DFT (r2SCAN) gives Rb8Ga5H15 (Fd-3) an electron density of states mass of 4.6 m_e, an effective density of conduction states at 300 K of 2.5e+20 per cm³, a distance to the next conduction band of 0.00 eV, a hole mass of 11 m_e, a hole density of states mass of 14 m_e and an effective density of valence states at 300 K of 1.3e+21 per cm³.
PET-OMat-S (machine-learned potential) predicts that Ta₂NbIr₃Ga₃ (Amm2, orthorhombic) (ordered, space group Amm2, 67% unlike pairs) has a formation energy of -0.52 eV/atom.
DFT (r2SCAN) predicts that Y₃Sc₇ (C2/m, monoclinic) has a volume of 27.8 Å³/atom.
DFT (r2SCAN) gives ScSnTaO₆ (P4₂nm, tetragonal) a highest phonon frequency of 823 cm-1, a mean phonon frequency of 375 cm-1, a Debye temperature of the mean phonon frequency of 719 K, a widest phonon gap of 24 cm-1, a zero point energy of 69.7 meV/atom and an isochoric specific heat at 298 K of 0.382 J/(g K).